DFT results

r2SCAN+rVV10 gives La2NiMnO6 (lanthanum nickel manganite) (space group P63/mmc, No. 194) a unit cell volume (Z = 2) of 248.2 Å³. PET-OMat-S (machine-learned potential) predicts that V2Rh intermetallic (space group Fd-3m, No. 227) has a unit cell volume of 324.0 Å³, a number of formula units Z of 8 and a volume per atom of 13.50 Å³.